DFT results

Ir1 O6 Rb1 Sb1 in P312
functional: DFT-PBEsol
remark: doubtful
unit cell volume: 152.0 Å³
number of atoms in the cell: 9
volume per atom: 16.89 Å³

B1 Mn1 O3 in R-3
functional: MACE-MPA-0 (machine-learned potential)
volume of the unit cell (hexagonal axes): 286.0 Å³
number of formula units Z: 6

ordered Si0.75Ge0.25O2 in P1
functional: rigid-ion Morse (force field)
remark: doubtful
unit-cell volume (12 atoms): 219.2 Å³

magnesium indium gallium oxide MgInGa4O8 in F-43m
functional: WC
volume of the unit cell: 635.9 Å³
number of formula units Z: 4